Formula  Symmetry  Method  Result
FeMn  Pmmn  MEAM (force field)  unit cell volume (Z = 2) 48.22 Å³
PbSrGeS4  Ama2  PBEsol  volume of the unit cell (Z = 4) 689.6 Å³
Ni4YSb2  P4_2/mnm  PET-OMat-S (machine-learned potential)  unit cell volume 228.8 Å³; number of atoms in the cell 14; volume per atom 16.34 Å³
YLiS2  I4_1/amd  r²SCAN+rVV10  unit-cell volume (16 atoms) 325.2 Å³
YTiN2  R-3m  optB88-vdW  unit-cell volume (hexagonal axes, Z = 3) 142.4 Å³
lithium oxalate  P2_1/c  r²SCAN  unit cell volume (16 atoms) 153.8 Å³
Co2B3  P6_3/mmc  PBEsol  conventional cell volume (10 atoms) 78.54 Å³; volume per atom 7.854 Å³
PbSi4C5  I-4m2  PET-MAD-S 1.6+D3(BJ) (machine-learned potential)  conventional cell volume 232.8 Å³; number of atoms in the cell 20
AgAl2Cu2  P4/m  SCAN+rVV10  conventional cell volume 134.1 Å³; number of formula units Z 2; volume per atom 13.41 Å³
Ba2Cu7As6O24  P-1  r²SCAN+U  conventional cell volume (Z = 1) 502.7 Å³
Cd3Zn2S2Te3  Imm2  r²SCAN  conventional cell volume 566.4 Å³; number of formula units Z 2
MgBa2H6  Fm-3m  PET-OMAD-S+D3(BJ) (machine-learned potential)  unit cell volume (36 atoms) 485.4 Å³
AuAgBr2  P3m1  PET-OMat-S+D3(BJ) (machine-learned potential)  volume of the unit cell (8 atoms) 210.3 Å³
RuSrO4F  C2/m  SevenNet-l3i5 (machine-learned potential)  cell volume (Z = 4) 578.9 Å³; volume per atom 20.68 Å³
Zn5MgS5Se  P3m1  LDA  volume of the conventional unit cell 240.3 Å³; number of formula units Z 1
TaVGe2Si2  C2  PBEsol  conventional cell volume (12 atoms) 172.3 Å³
W2Ge  P4/nmm  r²SCAN  cell volume 92.64 Å³; number of formula units Z 2
GaAlZn4Ba2Ge2  Amm2  PBEsol  unit-cell volume 422.2 Å³; number of formula units Z 2
HfAl2BaO6  I-42m  PBEsol  unit cell volume 212.0 Å³; number of atoms in the cell 20
PbSb2O6-type CaSb2O6  P-31m  PBEsol  cell volume V (Z = 1) 120.9 Å³
SnFeW2  P-4m2  r²SCAN  volume of the unit cell 1438 Å³; number of atoms in the cell 80; volume per atom 17.98 Å³
BaLaZn2Sb2  P-3m1  PBEsol  unit cell volume 164.0 Å³; number of formula units Z 1; volume per atom 27.34 Å³
HgCdSr4As4  Cm  HSE06  cell volume 580.1 Å³; number of formula units Z 2
cadmium orthogermanate  I-42d  r²SCAN  unit cell volume (Z = 4) 402.6 Å³
GaCdSbTe  R3m  HSE06  unit-cell volume (hexagonal axes) 382.9 Å³; number of atoms in the cell 12
NiSe2  P-3m1  r²SCAN+D3(BJ)  cell volume V (3 atoms) 53.45 Å³; volume per atom 17.82 Å³
AlGa3N4  Pm  GFN1-xTB (tight binding)  volume of the conventional unit cell 102.4 Å³; number of atoms in the cell 8
LaPt  Cmcm  PBEsol  volume of the conventional unit cell 194.6 Å³; number of formula units Z 4
BeNaP  P4/nmm  HSE06  volume of the conventional unit cell 93.99 Å³; number of atoms in the cell 6
Sn2CoFe5  Amm2  r²SCAN  unit cell volume 225.4 Å³; number of atoms in the cell 16; volume per atom 14.09 Å³
SiO2  I4/mmm  PET-OMat-S (machine-learned potential)  volume of the unit cell 427.7 Å³; number of formula units Z 8
AlFeLa2O6  Fm-3m  r²SCAN  conventional cell volume 457.6 Å³; number of formula units Z 4; volume per atom 11.44 Å³